First-principles data

| Crystal | Space group | System | Functional | Remark | Result |
|---|---|---|---|---|---|
| BiBr3 | P21/c | +0.5% uniaxial strain along [010] | rev-vdW-DF2 | - | strain energy E$_{s}$ 0.019 meV/atom; axial stress under uniaxial loading (tensile positive) 0.086 GPa |
| Tl$_{2}$Pb$_{2}$S$_{3}$ | No. 12 | under biaxial strain of +1% in the (001) plane | rVV10 | - | strain energy E$_{s}$ 1.107 meV/atom; average of the two in-plane principal stresses (tension taken as positive) 0.624 GPa |
| ZrS$_{2}$Br$_{2}$ | No. 12 | under biaxial strain of +2% in the (001) plane | DFT (LDA) | - | strain energy E$_{s}$ 5.358 meV/atom; average of the two in-plane principal stresses (tension taken as positive) 1.712 GPa |
| ordered Mg$_{0.5}$Zn$_{0.5}$S | No. 26 | ε_[010] = -1.2%, uniaxial | PET-OMAD-S+D3(BJ) (machine-learned potential) | - | strain energy E$_{s}$ 0.590 meV/atom; axial stress under uniaxial loading (tensile positive) -0.754 GPa |
| CuHg$_{2}$InSe$_{4}$ | No. 82 | (001) in-plane biaxial strain of +1%, no out-of-plane cell relaxation | DFT-PBEsol | - | strain energy E$_{s}$ 1.937 meV/atom; average of the two in-plane principal stresses (tension taken as positive) 1.153 GPa |
| ordered Sc$_{0.25}$In$_{0.25}$Al$_{0.5}$N | No. 10 | under biaxial strain of +2% in the (001) plane | optB86b-vdW | - | strain energy E$_{s}$ 12.13 meV/atom; average of the two in-plane principal stresses (tension taken as positive) 9.585 GPa |
| CdIn$_{2}$SnO$_{6}$ | No. 146 | +3% uniaxial deformation along [1$\bar{1}$00], cell otherwise fixed | DFT (LDA) | - | strain energy E$_{s}$ 9.565 meV/atom; axial stress under uniaxial loading (tensile positive) 7.899 GPa |
| ordered Mg$_{0.5}$Cd$_{0.5}$Te | No. 38 | ε_[010] = +2%, uniaxial | PET-OMAD-S (machine-learned potential) | - | strain energy E$_{s}$ 1.061 meV/atom; axial stress under uniaxial loading (tensile positive) 0.482 GPa |
| Sc$_{3}$CoRh$_{2}$Pt$_{6}$ | No. 12 | under biaxial strain of -3.6% in the (001) plane | PET-OMat-S (machine-learned potential) | - | strain energy E$_{s}$ 54.76 meV/atom; average of the two in-plane principal stresses (tension taken as positive) -17.25 GPa |
| Rh$_{3}$Zn$_{2}$Sb | No. 164 | ε_[11$\bar{2}$0] = -0.8%, uniaxial | DFT (LDA) | doubtful | strain energy E$_{s}$ 0.174 meV/atom |
| Mg$_{3}$Pb$_{4}$S$_{3}$Se$_{4}$ | No. 160 | [11$\bar{2}$0], [0001] shear strain component = +1.12% | PET-OMAD-S (machine-learned potential) | - | strain energy E$_{s}$ 0.398 meV/atom; shear stress component 0.480 GPa |
| In3Ga4AlAs8 | Pm | -1% biaxial strain in the (010) plane | DFT-PBEsol | - | strain energy E$_{s}$ 2.042 meV/atom; average of the two in-plane principal stresses (tension taken as positive) -1.232 GPa |
| PtPd$_{2}$Au | No. 123 | under biaxial strain of +3% in the (001) plane | hybrid DFT (HSE06) | doubtful | strain energy E$_{s}$ 8.758 meV/atom |
| 10H-carborundum | No. 156 | under biaxial strain of +1% in the (10$\bar{1}$0) plane | DFT (r2SCAN) | - | strain energy E$_{s}$ 3.648 meV/atom; average of the two in-plane principal stresses (tension taken as positive) 5.564 GPa |
| ordered Ba$_{0.5}$Sr$_{0.5}$O | No. 187 | ε_[11$\bar{2}$0] = -2%, uniaxial | DFT-PBEsol | - | strain energy E$_{s}$ 2.447 meV/atom; axial stress under uniaxial loading (tensile positive) -2.076 GPa |
| ordered Mg$_{0.4}$Zn$_{0.6}$S | No. 160 | [1$\bar{1}$00], [11$\bar{2}$0] shear strain component = +1.12% | BEEF-vdW | - | strain energy E$_{s}$ 0.173 meV/atom; shear stress component 0.293 GPa |
| ordered Mg$_{0.4}$Cd$_{0.6}$S | No. 160 | (0001) in-plane biaxial strain of +1.5%, no out-of-plane cell relaxation | PET-OMAD-S (machine-learned potential) | - | strain energy E$_{s}$ 4.363 meV/atom; average of the two in-plane principal stresses (tension taken as positive) 1.887 GPa |
| Ca$_{2}$Ir$_{3}$As$_{4}$ | No. 99 | ε_[001] = +0.75%, uniaxial | TM | - | strain energy E$_{s}$ 0.375 meV/atom; axial stress under uniaxial loading (tensile positive) 0.824 GPa |
| Ag2HgGeSSe3 | Cm | +1% biaxial strain in the (001) plane, other dimensions held | DFT-PBEsol | - | strain energy E$_{s}$ 1.784 meV/atom; average of the two in-plane principal stresses (tension taken as positive) 1.116 GPa |
| HfSn$_{2}$PtS$_{8}$ | No. 12 | under biaxial strain of -1.5% in the (100) plane | PET-OMAD-S (machine-learned potential) | - | strain energy E$_{s}$ 2.205 meV/atom; average of the two in-plane principal stresses (tension taken as positive) -1.109 GPa |
| ordered Hf$_{0.5}$Zr$_{0.5}$V$_{3}$Ge$_{2}$ | No. 38 | under biaxial strain of +2.4% in the (001) plane | MACE-MPA-0 (machine-learned potential) | - | strain energy E$_{s}$ 10.11 meV/atom; average of the two in-plane principal stresses (tension taken as positive) 3.954 GPa |
| chalcopyrite CGSe | No. 122 | (110) in-plane biaxial strain of +2.25%, no out-of-plane cell relaxation | PET-OMat-S+D3(BJ) (machine-learned potential) | - | strain energy E$_{s}$ 10.48 meV/atom; average of the two in-plane principal stresses (tension taken as positive) 3.259 GPa |
| ordered BaS$_{0.25}$Se$_{0.75}$ | No. 65 | under biaxial strain of -2.4% in the (100) plane | DFT-PBEsol | - | strain energy E$_{s}$ 10.13 meV/atom; average of the two in-plane principal stresses (tension taken as positive) -2.042 GPa |
| GaBr$_{2}$I | No. 194 | under biaxial strain of -1% in the (11$\bar{2}$0) plane | DFT-PBEsol | - | strain energy E$_{s}$ 0.292 meV/atom; average of the two in-plane principal stresses (tension taken as positive) -0.109 GPa |